## Cu2FeCl6 (space group P-1)
r²SCAN+U+rVV10 shifted to the HSE06 gap results
refractive index for 589 nm light polarised at an angle of 23° to the a-axis: 1.74
RI at 589 nm (42° from the c axis): 2.27
index of refraction at 589 nm for light polarized almost perpendicular to the ac-plane: 2.63

## Cs2BaV2O7 (space group R-3m)
r2SCAN results
electron eff. mass (ab plane): 4.0 mₑ
electron mass parallel to the c-axis: 2.7 mₑ